Q: What does r²SCAN+U give for Li₂Mn₃O₇ (P1̄)?
A: The effective hole mass along a direction 20 degrees from the crystallographic b axis is 6.1 mₑ, the mh* (11° from a) is 12 mₑ and the effective mass of holes at 10° to the ab-plane normal is 45 mₑ.